Calculated properties

crystal & symmetry & system & method & remark & surface energy [J/m2] & expt. \\
\hline
Gd$_2$O$_3$ & Ia-3 & (111) facet, outermost layer 3 O, subsurface 3 O and 3 O & r2SCAN & - & 0.98 & - \\
Sc4O5 & I4/m & (001) surface & r2SCAN & - & 1.10 & - \\
15R-SiC & R3m & (11-20) facet, outermost layer SiC, subsurface SiC & r2SCAN & - & 3.07 & SiC (phase not stated): mean surface energy 2.8 J/m² (ceramic) \\
Cu6Zn & R-3 & (10-11) surface, 4.2 Å film & r2SCAN & - & 1.86 & - \\
HfRhNiSn & F-43m & (110) surface, 9.0 Å film & LDA & doubtful: it includes the strain energy of another functional's geometry & 1.69 & - \\
α-Ti$_3$AlC$_2$ & - & (10-11) facet & r2SCAN & - & 2.31 & - \\
Ba3Bi2O7 & I4/mmm & (001) surface, ending in O over Ba & r2SCAN & - & 0.67 & - \\
CaHgPoTe & Pmmm & (100) facet & r2SCAN+rVV10 & - & 0.38 & - \\
SrMg$_2$Bi$_2$ & C2/m & (110) facet, film thickness 9.0 Å & HSE06 & doubtful: it includes the strain energy of another functional's geometry & 0.42 & - \\
α-SrCN2 & Pnma & (011) surface & r2SCAN & - & 0.44 & - \\
Y7Ga16Sb & P6/mmm & (10-12) surface & r2SCAN & perhaps lowered by a distortion & 1.11 & - \\
RbK2I3 & P-3m1 & (11-20) surface, 12.6 Å film & HSE03 & doubtful: it includes the strain energy of another functional's geometry & 0.17 & - \\
ScCo3Zn9 & C2/m & (001) surface & r2SCAN & - & 1.41 & - \\
YSn$_2$ & Cmcm & (021) facet & r2SCAN & - & 0.89 & - \\
Be2SeS & I-42d & (102) surface, ending in Be2SeS over Be2SeS & r2SCAN & - & 0.62 & - \\
Ir$_2$Pt$_6$BeSi$_3$ & P-4m2 & (101) facet & r2SCAN & - & 2.07 & - \\
Cu2O & I41/amd & (101) surface, ending in Cu over Cu and O & r2SCAN & - & 0.65 & - \\
La$_3$GaSi & P2$_1$/m & (010) facet, film thickness 9.7 Å & r2SCAN & doubtful: it includes the strain energy of another functional's geometry & 0.90 & - \\
BaGa$_2$Sb$_2$O$_7$ & R32 & (10-11) facet & r2SCAN & - & 0.77 & - \\
BaBiO$_2$(NO$_3$) & Cm & (010) facet & r2SCAN & perhaps lowered by a distortion & 1.12 & - \\
KNa$_2$Sb & Fm-3m & (110) facet, film thickness 10.9 Å & MACE-MPA-0 (machine-learned potential) & - & 0.32 & - \\
Ti$_2$Ge & P6$_3$/mmc & (21-30) facet & r2SCAN & - & 1.89 & - \\
Co$_3$Si & I4/mcm & (100) facet & r2SCAN & - & 2.23 & - \\
CsHg$_2$Bi & Pnma & (100) facet & r2SCAN & - & 0.23 & - \\